{"compound": "Ru3Al2Si2", "space_group": "I4/mmm", "method": "r2SCAN", "net moment per formula unit [μB]": 0.00}
{"compound": "Fe₂La₂NSi₂", "space_group": "C2/m", "method": "r2SCAN", "total magnetic moment per formula unit [μB]": 0.00}
{"compound": "AgNb₃", "space_group": "P4/mmm", "method": "r2SCAN+rVV10", "total spin moment [μB per formula unit]": 0.00}
{"compound": "Al₃O₈TeTl", "space_group": "R3̄m", "method": "r2SCAN+rVV10", "total magnetization [μB per formula unit]": 0.00}
{"compound": "BiIO₂Sr", "space_group": "P2₁/m", "method": "r2SCAN+rVV10", "total spin moment per formula unit [μB]": 0.00}
{"compound": "As₃ScW", "space_group": "Cmc2₁", "method": "r2SCAN+rVV10", "net magnetic moment [μB/formula unit]": 0.00}
{"compound": "CoMn₂O₆Sn", "space_group": "R3", "method": "r2SCAN+rVV10", "remark": "another spin order may be lower", "total magnetic moment [μB per formula unit]": 11.0}
{"compound": "Ge₄Sc₂V₃", "space_group": "P2₁/c", "method": "r2SCAN", "magnetic moment [μB/formula unit]": 0.00}
{"compound": "C₃Ho₂V₂", "space_group": "C2/m", "method": "r2SCAN", "remark": "4f moments left out", "magnetic moment [μB per formula unit]": 0.00}
{"compound": "CoPtTaZn", "space_group": "F4̄3m", "method": "MN12-SX", "remark": "not the ground state", "net moment per formula unit [μB]": 2.0}
{"compound": "cubic BaFeO₃", "method": "r2SCAN", "magnetic moment per formula unit [μB]": 4.0}
{"compound": "La3Pd4Zn4", "space_group": "Immm", "method": "PBEsol", "net moment [μB/formula unit]": 0.00}
{"compound": "Ca8In2Bi", "space_group": "Immm", "method": "r2SCAN", "total spin moment [μB per formula unit]": 1.56}
{"compound": "MgO₄S", "space_group": "P3₁21", "method": "r2SCAN", "net magnetic moment [μB per formula unit]": 0.00}
{"compound": "Si₂U", "space_group": "I4₁/amd", "method": "rVV10", "remark": "in its own antiferromagnetic order", "total magnetization [μB per formula unit]": 0.00}
{"compound": "TmTaC2", "space_group": "R-3m", "method": "r2SCAN", "remark": "4f moments left out", "total magnetic moment [μB/formula unit]": 0.00}